AgBrCl (space group P2₁/m); r²SCAN+D3(BJ); density of states within about 0.2 eV of the Fermi level: 0.731 states/eV per atom
gallium molybdate (space group Pbcn); r2SCAN meta-GGA; electron effective mass: 9.00 electron masses